Simulation summary

## Mn (C2/m)
r²SCAN results
energy above hull (E_hull): 8 meV atom⁻¹
cohesive energy of the solid: 3.22 eV atom⁻¹
density of states at the Fermi level: 0.65 per eV per atom
band-structure Sommerfeld coefficient γ_band: 1.53 mJ/(mol K²)
ρ_calc: 6.21 g/cc
expt.: Mn (I-43m): Sommerfeld coefficient = 14 mJ/(mol K²) (low-temperature calorimetry); Mn (α, A12, I-43m): density = 7.43 g/cm³ (293 K); Mn (α, I-43m): cohesive energy = 2.98 eV per atom (0 K)

## NbRh3 (Pm-3m)
r²SCAN results
Cv(50 K): 20.8 J/(mol K)
Cv(100 K): 61.6 J/(mol K)
Cv(200 K): 87.6 J/(mol K)
Cv(298 K): 94.0 J/(mol K)
Cv(600 K): 98.4 J/(mol K)
Cv(1000 K): 99.2 J/(mol K)

## RuI3 (P-31m), sheet, 2 layers
PBEsol+DMFT results
electronic specific heat coefficient: 30.668 mJ/(mol K²)

## SnThN (P4/nmm)
r²SCAN+rVV10, harmonic, at constant volume results
CV(298 K) from r2SCAN harmonic phonons: 65.4 J/(mol K)

## K4AgNp3O12 (Im-3m)
r²SCAN+U results
energy above hull (E_hull): 15 meV atom⁻¹
density of states at the Fermi level: 0.17 per eV per atom
band-structure Sommerfeld coefficient γ_band: 8.2 mJ/(mol K²)
ρ_calc: 6.28 g/cc
N(EF) with SOC: 0.18 per eV per atom

## Mn2SrCsI8 (P-3)
r²SCAN+U+rVV10 results
energy above hull (E_hull): 107 meV atom⁻¹
density of states at the Fermi level: 0.62 per eV per atom
band-structure Sommerfeld coefficient γ_band: 17.5 mJ/(mol K²)
ρ_calc: 4.29 g/cc
ΔEf with SOC: -1.116 eV atom⁻¹

## Al8Si (I4/mmm)
r²SCAN results
energy above hull (E_hull): 64 meV atom⁻¹
cohesive energy of the solid: 3.65 eV atom⁻¹
density of states at the Fermi level: 0.38 per eV per atom
band-structure Sommerfeld coefficient γ_band: 8.10 mJ/(mol K²)
ρ_calc: 2.88 g/cc

## MoWVSe6 (P3m1)
PBEsol+DMFT results
electronic specific heat coefficient: 14.877 mJ/(mol K²)

## BaSe3 (Cmcm)
GGA-PBEsol results
lowest zone-center optical phonon frequency (negative if imaginary): 41.88 cm⁻¹
mean linear thermal expansivity at 300 K: 22.02 ×10⁻⁶ K⁻¹
Gruneisen gamma at 300 K: 1.077
isobaric heat capacity at 300 K: 98.56 J/(mol K)
S_298.15: 182.88 J/(mol K)

## GaRh4Mg3 (R-3m)
r²SCAN results
energy above hull (E_hull): 0.0 meV atom⁻¹
cohesive energy of the solid: 4.32 eV atom⁻¹
density of states at the Fermi level: 0.39 per eV per atom
band-structure Sommerfeld coefficient γ_band: 7.36 mJ/(mol K²)
ρ_calc: 8.04 g/cc

## Sr2Pd4Sn3Sb (P-4m2)
r²SCAN results
energy above hull (E_hull): 25 meV atom⁻¹
cohesive energy of the solid: 3.99 eV atom⁻¹
density of states at the Fermi level: 0.45 per eV per atom
band-structure Sommerfeld coefficient γ_band: 10.5 mJ/(mol K²)
ρ_calc: 7.64 g/cc
ΔEf with SOC: -0.751 eV atom⁻¹

## SnGd2S5 (Pbam)
r²SCAN results
lattice vibrational entropy at 50 K: 24.8 J/(mol K)
lattice vibrational entropy at 100 K: 80.0 J/(mol K)
lattice vibrational entropy at 200 K: 179.2 J/(mol K)
lattice vibrational entropy at 298 K: 249.6 J/(mol K)
lattice vibrational entropy at 600 K: 383.2 J/(mol K)
lattice vibrational entropy at 1000 K: 484.0 J/(mol K)

## Co3ErP2 (Pmmn)
r²SCAN results
energy above hull (E_hull): 1 meV atom⁻¹
density of states at the Fermi level: 0.43 per eV per atom
band-structure Sommerfeld coefficient γ_band: 6.06 mJ/(mol K²)
ρ_calc: 8.83 g/cc
net magnetic moment excluding 4f moments: 1.1 μB per formula unit

## AgLa3Si2 (Pnma)
r²SCAN results
energy above hull (E_hull): 34 meV atom⁻¹
cohesive energy of the solid: 4.62 eV atom⁻¹
density of states at the Fermi level: 0.38 per eV per atom
band-structure Sommerfeld coefficient γ_band: 5.40 mJ/(mol K²)
ρ_calc: 5.81 g/cc

## In2ZnNb3 (P4/mmm), pressure: 9 GPa
PBEsol+DMFT results
electronic specific heat coefficient: 6.666 mJ/(mol K²)

## BiNiBa4O8 (Cmmm)
PBEsol+DMFT results
electronic specific heat coefficient: 11.02 mJ/(mol K²)

## V3Cr3B8 (Pmm2)
r²SCAN results
energy above hull (E_hull): 4 meV atom⁻¹
cohesive energy of the solid: 5.94 eV atom⁻¹
density of states at the Fermi level: 0.37 per eV per atom
band-structure Sommerfeld coefficient γ_band: 12.3 mJ/(mol K²)
ρ_calc: 5.73 g/cc

## FeSi (Pm-3m), (001)-plane biaxial strain: +2%
PBEsol+DMFT results
electronic specific heat coefficient: 1.604 mJ/(mol K²)
expt.: FeSi (cubic, P213): Sommerfeld coefficient = 5.1 mJ/(mol K²) (linear term below 0.1 K, from defect-induced carriers)

## LaTa2Fe3 (P4/mmm)
PBEsol+DMFT results
electronic specific heat coefficient: 21.570 mJ/(mol K²)

## Mo3Ta2 (I4/mmm)
PBEsol+DMFT results
electronic specific heat coefficient: 7.245 mJ/(mol K²)

## melt-quenched amorphous Hf0.61La0.39O0.921N0.589
r²SCAN+rVV10 results
remark: a learned potential made the glass
vibrational entropy (300 K): 2.84 k_B per atom
energy of zero-point motion: 59.8 meV atom⁻¹

## SrNiIr (Imma)
r²SCAN results
energy above hull (E_hull): 58 meV atom⁻¹
cohesive energy of the solid: 4.71 eV atom⁻¹
density of states at the Fermi level: 0.57 per eV per atom
band-structure Sommerfeld coefficient γ_band: 4.02 mJ/(mol K²)
ρ_calc: 10.5 g/cc
ΔEf with SOC: -0.181 eV atom⁻¹

## BiAgLa2S5 (Pnma)
r²SCAN results
Cv(50 K): 79.2 J/(mol K)
Cv(100 K): 147.6 J/(mol K)
Cv(200 K): 198.0 J/(mol K)
Cv(298 K): 211.5 J/(mol K)
Cv(600 K): 221.4 J/(mol K)
Cv(1000 K): 223.2 J/(mol K)

## L21 AlFe2Ti, (110) surface, thickness t = 8.1 Å
PBEsol+DMFT results
electronic specific heat coefficient: 25.952 mJ/(mol K²)

## GaZn6Au5 (Cmmm)
r²SCAN results
energy above hull (E_hull): 63 meV atom⁻¹
cohesive energy of the solid: 2.55 eV atom⁻¹
density of states at the Fermi level: 0.22 per eV per atom
band-structure Sommerfeld coefficient γ_band: 6.1 mJ/(mol K²)
ρ_calc: 12.77 g/cc
ΔEf with SOC: -0.162 eV atom⁻¹

## YHfFe2CGe2 (Cm)
PBEsol+DMFT results
electronic specific heat coefficient: 10.787 mJ/(mol K²)

## PtGe2 (Cmce)
r²SCAN results
energy above hull (E_hull): 104 meV atom⁻¹
cohesive energy of the solid: 4.72 eV atom⁻¹
density of states at the Fermi level: 0.30 per eV per atom
band-structure Sommerfeld coefficient γ_band: 2.13 mJ/(mol K²)
ρ_calc: 10.79 g/cc
ΔEf with SOC: -0.221 eV atom⁻¹

## InPd3P (P1)
r²SCAN results
energy above hull (E_hull): 83 meV atom⁻¹
cohesive energy of the solid: 4.11 eV atom⁻¹
density of states at the Fermi level: 0.25 per eV per atom
band-structure Sommerfeld coefficient γ_band: 3.00 mJ/(mol K²)
ρ_calc: 9.19 g/cc

## IrTaSi (Pnma)
a learned potential, quasi-harmonic to first order, at constant pressure, on a structure that the potential relaxed and DFT didn't results
constant-pressure heat capacity at 300 K from a machine-learning potential: 67.2 J/(mol K)

## Ni2USi2 (I4/mmm)
r²SCAN results
energy above hull (E_hull): 0.0 meV atom⁻¹
cohesive energy of the solid: 5.52 eV atom⁻¹
density of states at the Fermi level: 0.56 per eV per atom
band-structure Sommerfeld coefficient γ_band: 6.60 mJ/(mol K²)
ρ_calc: 9.15 g/cc
ΔEf with SOC: -0.708 eV atom⁻¹
expt.: Sommerfeld coefficient = 22 mJ/(mol K²) (ThCr2Si2 type)

## LaRbO2 (R-3m)
PET-OMAD-S (machine-learned potential) results
lowest zone-center optical phonon frequency (negative if imaginary): 74.33 cm⁻¹
mean linear thermal expansivity at 300 K: 6.076 ×10⁻⁶ K⁻¹
basal-plane linear expansion coefficient α⊥ at 300 K: -1.405 ×10⁻⁶ K⁻¹
linear thermal expansivity along c at 300 K: 21.04 ×10⁻⁶ K⁻¹
Gruneisen gamma at 300 K: 0.796
isobaric heat capacity at 300 K: 92.76 J/(mol K)

## Eu3PoS4O16 (Pm)
r²SCAN results
energy above hull (E_hull): 76 meV atom⁻¹
cohesive energy of the solid: 4.76 eV atom⁻¹
density of states at the Fermi level: 0.64 per eV per atom
band-structure Sommerfeld coefficient γ_band: 36.0 mJ/(mol K²)
ρ_calc: 4.94 g/cc